ordered Mg0.75Zn0.25S0.25Te0.75 in R3m, #160 by PET-OMat-S (machine-learned potential) => cell volume V (hexagonal axes) 725.4 Å³, number of atoms in the cell 24, volume per atom 30.22 Å³
Zn4TiSiO8 in F-43m, #216 by CHGNet 0.3.0 (machine-learned potential) => unit-cell volume 596.2 Å³, number of formula units Z 4
Mg3Zn7F20 in P2/m by r2SCAN => conventional cell volume 339.9 Å³, number of formula units Z 1
GdCr2GeSi in I4mm, #107 by r2SCAN => unit cell volume (Z = 2) 177.4 Å³